With DFT-r2SCAN, we obtain for BaSr2LaPt (space group P4/mmm) an electrons per atom (filled shells, Ba 5p) of 6.0, a band centre from the Fermi level (filled shells, Ba 5p) of -14.71 eV, an electrons per atom (filled shells, La 5d) of 2.4, a band centre from the Fermi level (filled shells, La 5d) of -1.50 eV, an electrons per atom (filled shells, La 4f) of 0.1 and a band centre from the Fermi level (filled shells, La 4f) of -2.47 eV. With DFT-r2SCAN, we obtain for In2MgLa2 (space group C2/m) an electrons per atom (filled shells, La 5d) of 2.1, a band centre from the Fermi level (filled shells, La 5d) of -1.27 eV, an electrons per atom (filled shells, La 4f) of 0.1, a band centre from the Fermi level (filled shells, La 4f) of -0.77 eV, an electrons per atom (filled shells, In 5s) of 1.2 and a band centre from the Fermi level (filled shells, In 5s) of -5.33 eV. With r2SCAN+rVV10, we obtain for CoH4C6O3 (space group P-1) an electrons per atom (filled shells, O 2p) of 4.4 and a band centre from the valence band top (filled shells, O 2p) of -6.69 eV. Calculations on Sn3Co2 (space group R-3c) with DFT-r2SCAN yield an electrons per atom (filled shells, Co 3d) of 8.0, a band centre from the Fermi level (filled shells, Co 3d) of -1.79 eV, an electrons per atom (filled shells, Sn 5s) of 1.6, a band centre from the Fermi level (filled shells, Sn 5s) of -7.23 eV, an electrons per atom (filled shells, Sn 5p) of 2.6 and a band centre from the Fermi level (filled shells, Sn 5p) of -3.12 eV. Calculations on Pd2NiCr (space group P4/mmm) with DFT-r2SCAN yield an electrons per atom (filled shells, Cr 3d) of 4.9, a band centre from the Fermi level (filled shells, Cr 3d) of -2.02 eV, an electrons per atom (filled shells, Ni 3d) of 8.8, a band centre from the Fermi level (filled shells, Ni 3d) of -1.62 eV, an electrons per atom (filled shells, Pd 4d) of 9.3 and a band centre from the Fermi level (filled shells, Pd 4d) of -3.31 eV. With DFT-r2SCAN, we obtain for SnAl2Ca8 (space group Immm) an electrons per atom (filled shells, Al 3p) of 3.8, a band centre from the Fermi level (filled shells, Al 3p) of -1.31 eV, an electrons per atom (filled shells, Sn 5s) of 1.7, a band centre from the Fermi level (filled shells, Sn 5s) of -7.44 eV, an electrons per atom (filled shells, Sn 5p) of 4.4 and a band centre from the Fermi level (filled shells, Sn 5p) of -2.04 eV. Calculations on Ta2LaO6 (space group C2/m) with DFT-r2SCAN yield an electrons per atom (filled shells, O 2p) of 4.8 and a band centre from the Fermi level (filled shells, O 2p) of -5.85 eV. With DFT-r2SCAN, we obtain for Y2IrAgAl4 (space group Amm2) an electrons per atom (filled shells, Y 4d) of 2.1, a band centre from the Fermi level (filled shells, Y 4d) of -2.25 eV, an electrons per atom (filled shells, Ir 5d) of 8.2, a band centre from the Fermi level (filled shells, Ir 5d) of -2.90 eV, an electrons per atom (filled shells, Ag 4d) of 9.6 and a band centre from the Fermi level (filled shells, Ag 4d) of -6.06 eV. Calculations on ordered Zr0.5Ti0.5Br2 (space group Cm) with r2SCAN+U+rVV10 yield an electrons per atom (filled shells, Zr 4d) of 2.9, a band centre from the valence band top (filled shells, Zr 4d) of -3.06 eV, an electrons per atom (filled shells, Ti 3d) of 2.8, a band centre from the valence band top (filled shells, Ti 3d) of -1.84 eV, an electrons per atom (filled shells, Br 4p) of 5.3 and a band centre from the valence band top (filled shells, Br 4p) of -4.83 eV. Calculations on In4Sc4Y5 (space group I4/m) with DFT-r2SCAN yield an electrons per atom (filled shells, In 5p) of 2.8 and a band centre from the Fermi level (filled shells, In 5p) of -1.68 eV. With DFT-r2SCAN, we obtain for U3O10H2 (space group P-1) an electrons per atom (filled shells, U 6d) of 1.6, a band centre from the valence band top (filled shells, U 6d) of -3.12 eV, an electrons per atom (filled shells, U 5f) of 2.5, a band centre from the valence band top (filled shells, U 5f) of -1.75 eV, an electrons per atom (filled shells, O 2p) of 4.5 and a band centre from the valence band top (filled shells, O 2p) of -2.26 eV. With DFT-r2SCAN, we obtain for Ga4Pd2IrBa (space group R-3m) an electrons per atom (filled shells, Ba 5p) of 5.9, a band centre from the Fermi level (filled shells, Ba 5p) of -13.62 eV, an electrons per atom (filled shells, Ir 5d) of 8.1, a band centre from the Fermi level (filled shells, Ir 5d) of -3.07 eV, an electrons per atom (filled shells, Pd 4d) of 9.3 and a band centre from the Fermi level (filled shells, Pd 4d) of -3.52 eV. Calculations on InBaRb2As2 (space group Pmc21) with r2SCAN+rVV10 yield an electrons per atom (filled shells, Rb 4p) of 6.0, a band centre from the Fermi level (filled shells, Rb 4p) of -13.03 eV, an electrons per atom (filled shells, Ba 5p) of 6.0, a band centre from the Fermi level (filled shells, Ba 5p) of -13.79 eV, an electrons per atom (filled shells, In 5s) of 1.3 and a band centre from the Fermi level (filled shells, In 5s) of -5.62 eV. With DFT-r2SCAN, we obtain for Rh4MnCa2Sb3 (space group P-4m2) an electrons per atom (filled shells, Mn 3d) of 5.5, a band centre from the Fermi level (filled shells, Mn 3d) of -3.11 eV, an electrons per atom (filled shells, Rh 4d) of 8.6, a band centre from the Fermi level (filled shells, Rh 4d) of -2.66 eV, an electrons per atom (filled shells, Sb 5s) of 1.6 and a band centre from the Fermi level (filled shells, Sb 5s) of -10.35 eV. Calculations on Au2BaGeTe2Se2 (space group C2) with r2SCAN+rVV10 yield an electrons per atom (filled shells, Ba 5p) of 6.0, a band centre from the valence band top (filled shells, Ba 5p) of -13.73 eV, an electrons per atom (filled shells, Au 5d) of 9.7, a band centre from the valence band top (filled shells, Au 5d) of -3.68 eV, an electrons per atom (filled shells, Ge 4s) of 1.4 and a band centre from the valence band top (filled shells, Ge 4s) of -9.85 eV. Calculations on Ba3Si4As6 (space group P21/m) with r2SCAN+rVV10 yield an electrons per atom (filled shells, Ba 5p) of 6.0, a band centre from the valence band top (filled shells, Ba 5p) of -13.62 eV, an electrons per atom (filled shells, Si 3p) of 2.5, an electrons per atom (filled shells, As 4s) of 1.7, a band centre from the valence band top (filled shells, As 4s) of -10.42 eV and an electrons per atom (filled shells, As 4p) of 4.1.